Calculated properties

SbOF (Pbca, orthorhombic), (010) slab by DD-RSH-CAM, as a correction to r2SCAN+rVV10 -> surface ionization energy (IE) calculated with the DD-RSH-CAM hybrid functional 7.47 eV, surface EA (DD-RSH-CAM) 1.85 eV